First-principles data

With DFT (r2SCAN), we obtain for CaLaCu4 in Immm a states at the Fermi level per eV per atom of its element (Ca 3d) of 0.46, a states at the Fermi level per eV per atom of its element (La 5d) of 1.30, a states at the Fermi level per eV per atom of its element (La 4f) of 0.12 and a states at the Fermi level per eV per atom of its element (Cu 3d) of 0.071.

Calculations on beta-gold monoselenide with r2SCAN+rVV10 yield a states at the Fermi level per eV per atom of its element (Au 5d) of 0.019 and a states at the Fermi level per eV per atom of its element (Se 4p) of 0.056.

Calculations on Hg₂HfCl₅ in P1̄ with r2SCAN+rVV10 yield a states at the Fermi level per eV per atom of its element (Hg 5d) of 0.008, a states at the Fermi level per eV per atom of its element (Hf 5d) of 0.016 and a states at the Fermi level per eV per atom of its element (Cl 3p) of 0.014.

Calculations on MgAl5S8 in F-43m with DFT (r2SCAN) yield a states at the Fermi level per eV per atom of its element (Al 3p) of 0.11 and a states at the Fermi level per eV per atom of its element (S 3p) of 0.047.

Calculations on SrCoIrP2 in I-4m2 with DFT (r2SCAN) yield a states at the Fermi level per eV per atom of its element (Sr 4d) of 0.40, a states at the Fermi level per eV per atom of its element (Co 3d) of 0.58, a states at the Fermi level per eV per atom of its element (Ir 5d) of 0.35 and a states at the Fermi level per eV per atom of its element (P 3p) of 0.28.

With DFT (r2SCAN), we obtain for NaCuTiSeS₂ in Cmcm a states at the Fermi level per eV per atom of its element (Cu 3d) of 0.034, a states at the Fermi level per eV per atom of its element (Ti 3d) of 0.61, a states at the Fermi level per eV per atom of its element (Se 4p) of 0.067 and a states at the Fermi level per eV per atom of its element (S 3p) of 0.040.

With DFT (r2SCAN), we obtain for Sc₃AuZn₈ in R3m a states at the Fermi level per eV per atom of its element (Sc 3d) of 1.10, a states at the Fermi level per eV per atom of its element (Au 5d) of 0.055 and a states at the Fermi level per eV per atom of its element (Zn 3d) of 0.012.

Calculations on Ca₂ZrPt₄Ga₃ in P4̄m2 with DFT (r2SCAN) yield a states at the Fermi level per eV per atom of its element (Ca 3d) of 0.36, a states at the Fermi level per eV per atom of its element (Zr 4d) of 1.26, a states at the Fermi level per eV per atom of its element (Pt 5d) of 0.25, a states at the Fermi level per eV per atom of its element (Ga 4s) of 0.045 and a states at the Fermi level per eV per atom of its element (Ga 4p) of 0.49.